## Cr4AlGeC2 [P-6m2]
r2SCAN results
energy above hull (E_hull): 12 meV atom⁻¹
DOS at the Fermi level: 0.47 per eV per atom
Sommerfeld parameter γ from the bare DOS at E_F: 8.88 mJ/(mol K²)
mass density: 6.06 g/cm3